First-principles data

r²SCAN, harmonic run on Fe3Cu3Zn2 intermetallic (space group P4/mmm) finished: r2SCAN ratio of the top to the bottom of the first phonon gap (1 if gapless) = 1, zero-point energy (r2SCAN) = 32.3 meV atom⁻¹, harmonic vibrational entropy at 298 K from r2SCAN = 258.4 J/(mol K)
r²SCAN+U run on MgFeTeO6 (space group P312) finished: heat capacity Cv at 50 K = 16.2 J/(mol K), heat capacity Cv at 100 K = 54.9 J/(mol K), heat capacity Cv at 200 K = 123.3 J/(mol K), heat capacity Cv at 298 K = 162.9 J/(mol K), heat capacity Cv at 600 K = 205.2 J/(mol K), heat capacity Cv at 1000 K = 216.9 J/(mol K)
r2SCAN run on BaCa2Zn2Si2 (barium calcium zinc silicide) (space group R-3m) finished: E above hull = 104 meV atom⁻¹, cohesive energy (E_coh) = 3.03 eV per atom, DOS at the Fermi level = 0.38 per eV per atom, γ_bare = 6.23 mJ/(mol K²), density = 3.94 g/cm3
r2SCAN run on TiV3 (space group Fm-3m) finished: E above hull = 21 meV atom⁻¹, cohesive energy (E_coh) = 4.67 eV per atom, DOS at the Fermi level = 1.18 per eV per atom, γ_bare = 11.16 mJ/(mol K²), density = 5.59 g/cm3; vs experiment: V0.75Ti0.25 (alloy, bcc, Im-3m): Sommerfeld coefficient = 10.6 mJ/(mol K²) (normal state)